Simulation summary

HfGeSi₄Sb₈ [I4̄, tetragonal] by DFT (PBEsol) => cell volume V (Z = 2) 726.6 Å³